First-principles data

## Lu(SH)S (Cmc21)
r2SCAN+rVV10 results
energy cost of exfoliation per unit area (ΔE_exf): 12.9 meV/Å^2
E_exfoliation: 33 meV/atom
exfoliation energy relative to a lower-energy bulk stacking: 18.5 meV/Å^2
depth of the monolayer valence band maximum below the vacuum level: 6.47 eV

## NiCoSe4 (C2/m, #12)
r2SCAN+rVV10 results
energy cost of exfoliation per unit area (ΔE_exf): 34.7 meV/Å^2
E_exfoliation: 124 meV/atom
exfoliation energy without layer relaxation: 45.2 meV/Å^2
exfoliation energy relative to a lower-energy bulk stacking: 35.5 meV/Å^2
density of states D(EF) of the free-standing layer: 0.38 per eV per atom

## LiTiCl4 (P2/m, #10)
r2SCAN+U+rVV10 results
energy cost of exfoliation per unit area (ΔE_exf): 11.9 meV/Å^2
E_exfoliation: 44 meV/atom
depth of the monolayer valence band maximum below the vacuum level: 6.82 eV
monolayer EA: 4.81 eV
layer thickness d (between outermost atomic centres): 2.81 Å

## chromium silicon telluride (R-3, #148)
r2SCAN+rVV10 results
energy cost of exfoliation per unit area (ΔE_exf): 17.4 meV/Å^2